DFT results

Au₃Bi₂Sb (space group #63) was studied in r2SCAN+rVV10, where its λ at the reflectance dip equals 480 nm and its reflectivity at the bottom of the spectral dip equals 54 %.

Within DFT-PBEsol, SrMg₂Pt (space group #63) is found to have a ΔHf of -0.6 eV per atom.

Within DFT-r2SCAN, La3Co4Al4 (space group I-43m) is found to have a plasma frequency of 1.41 eV, a root-mean-square Fermi velocity of 1.49 ×10⁵ m/s and a ρ0λ product of 40.5 ×10⁻¹⁶ Ω m².

Rh₆PdPt₅ (space group #71) was studied in DFT-r2SCAN, where its net spin moment with SOC equals 0.00 μB per formula unit.

Within DFT-HSE06, the Te 3d5/2 photoelectron line of BiSb₃Te₆ (space group #166) is found to have a binding energy with respect to the top of the valence band of 569.36 eV.

LuFe₄Cm₃O₁₂ (space group #6) was studied in r2SCAN+U, where its calculated energy band gap equals 2.5 eV.

Within GAM, CuAlS₂ (copper aluminium disulphide) (space group #194) (+1.2% [112̄0] uniaxial strain) is found to have a ΔE vs. the undeformed cell of 0.595 meV per atom and an axial stress under uniaxial loading (tensile positive) of 0.970 GPa.

Within DFT-r2SCAN, Hf₄WC₂N₃ (space group #107) is found to have a cell volume per atom of 11 Å³/atom.

Within DFT-r2SCAN, Os₂Al₃ (space group #139) is found to have an interband part of Im ε(ω) at a photon energy of 0.5 eV of 23, an interband part of Im ε(ω) at a photon energy of 0.75 eV of 4.6, an interband part of Im ε(ω) at a photon energy of 1 eV of 2.8, an interband part of Im ε(ω) at a photon energy of 1.25 eV of 3.8, an interband part of Im ε(ω) at a photon energy of 1.5 eV of 6.3 and an interband part of Im ε(ω) at a photon energy of 2 eV of 9.9.

Mg₄PdZn₃ (space group #123) was studied in DFT-r2SCAN (remark: metallic, and in good metals electrons carry most of the heat), where its B/G ratio equals 2.34, its compressional wave velocity equals 4.58 km/s, its vt equals 2.39 km/s, its Debye velocity equals 2.68 km/s, its TD equals 311 K and its minimum lattice thermal conductivity κ_min equals 0.79 W m⁻¹ K⁻¹.

Within EAM (force field), Ni₂Al (space group #36) (remark: doubtful: it relaxed to a cell whose proportions differ from the given one's by over 8%; without LO-TO splitting) is found to have a maximum zone-center phonon frequency (no LO-TO splitting) of 334 cm-1.

Within DFT-r2SCAN, the Pt₂Ge/InGaP₂ (001) metal-semiconductor junction is found to have an interface energy per unit area of 0.273 J/m².

Within DFT-r2SCAN, Ni₃Rh (space group #12) is found to have an unscreened plasma energy of the conduction electrons of 6.12 eV, a minimum Drude plasma frequency over polarization directions of 5.46 eV, a negative of the ratio of the real to the imaginary part of the permittivity at 633 nm of 0.55, a solar absorptance of an opaque sample of 26 %, a luminous transmittance of a 10 nm thick film of 15 % and a hyperbolic spectral bandwidth Δ(ħω) of 0.00 eV.

CsCd₅Cl₁₁ (space group #12) was studied in r2SCAN+rVV10, where its energy above the ground-state hull equals 66 meV per atom, its atomisation energy per atom equals 2.78 eV per atom and its crystal density equals 3.86 g/cm3.

Sc₆As₂PSe₃ (space group #12) was studied in DFT-r2SCAN, where its ΔHf equals -1.8 eV per atom.

Within r2SCAN with HSE06 band edges, Zrᵢ in ordered Hf₀.₅Zr₀.₅O₂ (space group #115) (remark: further charges may be stable) is found to have an ε(+1/0) − Ev of 4.36 eV and an Ec − ε(+1/0) of 1.60 eV.

Within DFT-r2SCAN, TaW₂B₃(131) surface (space group #63) is found to have an electron work function of 4.6 eV.

Within DFT-r2SCAN, Zn₂InTeO₆ (space group #15) is found to have an energy above the ground-state hull of 119 meV per atom, an atomisation energy per atom of 3.88 eV per atom, a crystal density of 6.14 g/cm3 and a SOC-corrected formation energy of -1.407 eV per atom.

Neutral Ga_Pt (site 3 of 4) in Hf₂Pt₉Ga (space group #123) (calculated in a cell of 24 atoms) was studied in DFT-r2SCAN, where its avg. 1NN radial relaxation around the defect (+ outward, − inward) equals -0.027 angstrom and its max. displacement of host atoms equals 0.058 angstrom.

PtSnO₄ (space group #109) was studied in DFT-r2SCAN, where its shear modulus G equals 86.2 GPa and its Young's modulus (Y) equals 230 GPa.

Zr_La in La₃AgSiSe₇ (space group #173) (in the growth regime where the defect forms most readily) was studied in r2SCAN with HSE06 band edges, where its formation energy E_f of the defect with charge +1 for a Fermi level at the top of the valence band equals 0.08 eV, its formation energy E_f of the defect with charge 0 for a Fermi level at the top of the valence band equals 1.79 eV and its formation energy E_f of the defect with charge -1 for a Fermi level at the top of the valence band equals 4.21 eV.

YNiF₆ (space group #2) was studied in r2SCAN+U, where its Weiss constant θ equals 0.43 K.

Within r2SCAN+rVV10 shifted to the HSE06 gap, LiHgSCl (space group R3m) is found to have a calculated E_onset − Eg of 0.00 eV, a threshold energy for direct absorption of 10 per micrometer of 1.93 eV, a coefficient of direct absorption for 589 nm light of 15 per μm and a η_max of an ideal 0.5 μm thick solar cell (direct transitions only) of 32.2 %.

Ba₃Sr₂CaTe₆ (space group #12) was studied in r2SCAN + SOC, where its intrinsic conductivity per unit relaxation time (σ/τ) at T = 900 K equals 0.00025 ×10¹⁸ per Ω m s.